Calculations on Pa1 S6 Sb2 Tl2 (C2/m) with r2SCAN+rVV10 yield a conduction-band effective mass at 19° from the a axis of 0.36 m₀, an effective mass of electrons at an angle of 19° to the normal of the ab plane of 1.1 m₀ and an electron effective mass along [010] of 1.7 m₀. Calculations on Br1 F1 S1 Tl4 (P21/m) with r2SCAN+rVV10 yield a convex hull distance ΔE_hull of 50 meV atom⁻¹, an atomization energy per atom of 3.07 eV atom⁻¹, a density of 8.04 g/cm3 and an E_form (SOC) of -0.867 eV atom⁻¹. Calculations on calcium arsenide (P-3m1) with r2SCAN+rVV10 and r2SCAN yield an average ħω_LO of 28 meV. Calculations on Cu1 Se3 Sr1 Y1 (Cmcm) with PET-MAD-S 1.6 (machine-learned potential) yield a formation energy of -1.81 eV atom⁻¹. With HSE06 hybrid DFT, we obtain for Ba2 Ge1 Te3 (P-3m1) (fixed Ba2SnTe3 cell) a C33 of 47.91 GPa, a C44 of 24.35 GPa, a ν_VRH of 0.228, a speed of sound (longitudinal, polycrystalline) of 3.197 km s⁻¹, a polycrystalline transverse sound velocity of 1.898 km s⁻¹ and an elastic-constant Debye temperature TD of 183.3 K. With r2SCAN meta-GGA, we obtain for iron diselenide (Pa-3) an optical dielectric constant of 17.6, an ionic dielectric constant ε_ion of 4.29, an optical refractive index of 4.19, an optical birefringence of 0.000, an optical reflectivity at photon energies below Eg of 0.378 and an αel of 9.71 Å³ per formula unit. With r2SCAN meta-GGA, we obtain for Bi6 O12 Ru1 (P-1) a magnetic moment per atom of 0.00 μB/atom. Calculations on P63/mmc MoTe2(0001) on C2/c Y2GeO5(10-1) with r2SCAN+rVV10 with HSE06 band edges yield a valence band offset Ev(MoTe2) − Ev(Y2GeO5) of 2.60 eV and a conduction band offset Ec(MoTe2) − Ec(Y2GeO5) of -2.06 eV. With r2SCAN meta-GGA, we obtain for Al1 Mn1 Si2 (P21/m) an atomic volume of 15.5 Å^3/atom. Calculations on Ir1 S4 V2 (C2/m) with r2SCAN meta-GGA yield an asymptotic Curie temperature of -385 K. With r2SCAN+rVV10, we obtain for Ge8 S1 Se7 (P-1) (600 K) a heat-carrier mean free path (median) of 16 nm, a thermal-conductivity-weighted median phonon group velocity of 1.7 km s⁻¹ and a median relaxation time τ of the heat carriers of 8.8 ps. With r2SCAN meta-GGA, we obtain for As3 Ge1 Mn4 (Pmm2) a Mn 3d contribution to N(EF) in states per eV per Mn atom of 0.43, a Ge 4s contribution to N(EF) in states per eV per Ge atom of 0.062, a Ge 4p contribution to N(EF) in states per eV per Ge atom of 0.26, an As 4s contribution to N(EF) in states per eV per As atom of 0.030 and an As 4p contribution to N(EF) in states per eV per As atom of 0.29.